DFT results

YZrTaN3 (P21/m) was studied in r2SCAN, where its ε_2^inter(0.5 eV) equals 28, its ε_2^inter(0.75 eV) equals 24, its ε_2^inter(1 eV) equals 14, its ε_2^inter(1.25 eV) equals 11, its ε_2^inter(1.5 eV) equals 13 and its ε_2^inter(2 eV) equals 7.8.
TbRuSi (Pnma) was studied in r2SCAN, where its ε_2^inter(3 eV) equals 15 and its ε_2^inter(5 eV) equals 9.6.
Ba₂MgRuO₆ (Fm3̄m) was studied in r2SCAN, where its ε_2^inter(3 eV) equals 4.2 and its ε_2^inter(5 eV) equals 1.1.
Within r2SCAN, Ca₂SbO₂Se₂ (C2/m) is found to have an ε_2^inter(0.5 eV) of 0.00, an ε_2^inter(0.75 eV) of 0.00, an ε_2^inter(1 eV) of 0.00, an ε_2^inter(1.25 eV) of 0.00, an ε_2^inter(1.5 eV) of 0.01 and an ε_2^inter(2 eV) of 2.1.
Pd₅P₂ (C2/c) was studied in r2SCAN, where its ε_2^inter(0.5 eV) equals 73, its ε_2^inter(0.75 eV) equals 56, its ε_2^inter(1 eV) equals 39, its ε_2^inter(1.25 eV) equals 26, its ε_2^inter(1.5 eV) equals 22 and its ε_2^inter(2 eV) equals 17.
Within r2SCAN, Sr₃Pd₄Sn₂ (C2/m) is found to have an ε_2^inter(3 eV) of 5.9 and an ε_2^inter(5 eV) of 5.0.
Cu3P (P63cm) was studied in r2SCAN, where its ε_2^inter(0.5 eV) equals 35, its ε_2^inter(0.75 eV) equals 19, its ε_2^inter(1 eV) equals 12, its ε_2^inter(1.25 eV) equals 14, its ε_2^inter(1.5 eV) equals 19 and its ε_2^inter(2 eV) equals 21.
Sr₄LaY₃Te₈ (R3̄m) was studied in r2SCAN+rVV10, where its ε_2^inter(3 eV) equals 2.7 and its ε_2^inter(5 eV) equals 8.8.
Within r2SCAN, Y4Rh3Ir (P4/mmm) is found to have an ε_2^inter(3 eV) of 8.1 and an ε_2^inter(5 eV) of 10.
BaNiGe (Pnma) was studied in r2SCAN, where its ε_2^inter(3 eV) equals 8.0 and its ε_2^inter(5 eV) equals 5.9.
SnGe₂Te₃ (Immm) was studied in r2SCAN+rVV10, where its ε_2^inter(0.5 eV) equals 28, its ε_2^inter(0.75 eV) equals 56, its ε_2^inter(1 eV) equals 71, its ε_2^inter(1.25 eV) equals 80, its ε_2^inter(1.5 eV) equals 125 and its ε_2^inter(2 eV) equals 37.
Ca2Pt5Ga4 (Fmmm) was studied in r2SCAN, where its ε_2^inter(3 eV) equals 7.4 and its ε_2^inter(5 eV) equals 6.7.
V₂CSe₂ (P3̄m1) was studied in r2SCAN+rVV10, where its ε_2^inter(0.5 eV) equals 41, its ε_2^inter(0.75 eV) equals 23, its ε_2^inter(1 eV) equals 22, its ε_2^inter(1.25 eV) equals 15, its ε_2^inter(1.5 eV) equals 13 and its ε_2^inter(2 eV) equals 16.
MgZr4Zn (P4/mmm) was studied in r2SCAN, where its ε_2^inter(0.5 eV) equals 54, its ε_2^inter(0.75 eV) equals 39, its ε_2^inter(1 eV) equals 35, its ε_2^inter(1.25 eV) equals 36, its ε_2^inter(1.5 eV) equals 30 and its ε_2^inter(2 eV) equals 23.
Cu₂SnTe₄ (I4̄2m) was studied in r2SCAN+rVV10, where its ε_2^inter(3 eV) equals 8.1 and its ε_2^inter(5 eV) equals 8.5.
Within r2SCAN, Ca2LaZn2 (Cmcm) is found to have an ε_2^inter(0.5 eV) of 98, an ε_2^inter(0.75 eV) of 53, an ε_2^inter(1 eV) of 40, an ε_2^inter(1.25 eV) of 30, an ε_2^inter(1.5 eV) of 19 and an ε_2^inter(2 eV) of 13.
Within r2SCAN, CuSi₃P₄ (Fmm2) is found to have an ε_2^inter(3 eV) of 11 and an ε_2^inter(5 eV) of 11.
Within r2SCAN, Sr2PtAuN (P4/mmm) is found to have an ε_2^inter(3 eV) of 6.0 and an ε_2^inter(5 eV) of 4.1.
Mn₃NiAl₄ (P4/mmm) was studied in r2SCAN, where its ε_2^inter(3 eV) equals 13 and its ε_2^inter(5 eV) equals 8.9.
Ag₃Au₂Zn₄ (C2/m) was studied in r2SCAN, where its ε_2^inter(0.5 eV) equals 78, its ε_2^inter(0.75 eV) equals 31, its ε_2^inter(1 eV) equals 12, its ε_2^inter(1.25 eV) equals 5.9, its ε_2^inter(1.5 eV) equals 3.3 and its ε_2^inter(2 eV) equals 1.4.
Within r2SCAN, MgIrGa (I4mm) is found to have an ε_2^inter(3 eV) of 25 and an ε_2^inter(5 eV) of 13.
Within r2SCAN, Sc₂ZrRu (Immm) is found to have an ε_2^inter(3 eV) of 15 and an ε_2^inter(5 eV) of 9.1.
BiInO₄ (Cmmm) was studied in r2SCAN, where its ε_2^inter(0.5 eV) equals 0.19, its ε_2^inter(0.75 eV) equals 1.0, its ε_2^inter(1 eV) equals 1.6, its ε_2^inter(1.25 eV) equals 1.7, its ε_2^inter(1.5 eV) equals 1.8 and its ε_2^inter(2 eV) equals 2.2.
TmCo2B2C (I4/mmm) was studied in r2SCAN, where its ε_2^inter(0.5 eV) equals 26, its ε_2^inter(0.75 eV) equals 41, its ε_2^inter(1 eV) equals 35, its ε_2^inter(1.25 eV) equals 32, its ε_2^inter(1.5 eV) equals 29 and its ε_2^inter(2 eV) equals 27.
BaGa₂Ge₂ (Cmcm) was studied in r2SCAN, where its ε_2^inter(3 eV) equals 22 and its ε_2^inter(5 eV) equals 6.9.
Within r2SCAN, CaMg₂Zn (Cmcm) is found to have an ε_2^inter(0.5 eV) of 60, an ε_2^inter(0.75 eV) of 49, an ε_2^inter(1 eV) of 27, an ε_2^inter(1.25 eV) of 29, an ε_2^inter(1.5 eV) of 25 and an ε_2^inter(2 eV) of 19.
Ti₂N₂F (I4/mmm) was studied in r2SCAN, where its ε_2^inter(0.5 eV) equals 0.92, its ε_2^inter(0.75 eV) equals 1.3, its ε_2^inter(1 eV) equals 3.5, its ε_2^inter(1.25 eV) equals 6.5, its ε_2^inter(1.5 eV) equals 5.7 and its ε_2^inter(2 eV) equals 3.0.
Sc5Mg2Rh2Ga (P4/mbm) was studied in r2SCAN, where its ε_2^inter(3 eV) equals 12 and its ε_2^inter(5 eV) equals 11.
Ag2AuZn6 (C2/m) was studied in r2SCAN, where its ε_2^inter(0.5 eV) equals 53, its ε_2^inter(0.75 eV) equals 32, its ε_2^inter(1 eV) equals 28, its ε_2^inter(1.25 eV) equals 26, its ε_2^inter(1.5 eV) equals 24 and its ε_2^inter(2 eV) equals 9.9.
Within r2SCAN, Zr₃Ni₈Pt (R3m) is found to have an ε_2^inter(0.5 eV) of 112, an ε_2^inter(0.75 eV) of 69, an ε_2^inter(1 eV) of 57, an ε_2^inter(1.25 eV) of 50, an ε_2^inter(1.5 eV) of 44 and an ε_2^inter(2 eV) of 26.
Within r2SCAN, ScNi₂B₂C (I4/mmm) is found to have an ε_2^inter(3 eV) of 12 and an ε_2^inter(5 eV) of 8.1.
Ti₄Al₃ (P6/mmm) was studied in r2SCAN, where its ε_2^inter(3 eV) equals 10 and its ε_2^inter(5 eV) equals 9.9.